DFT results

- α-magnesium pyrophosphate (110) [P2₁/c], outermost layer O, subsurface 3 O: DFT (r2SCAN) energy of the lowest unoccupied surface state below the CBM 0.42 eV, isotropic surface stress f (tensile positive) 2.3 N/m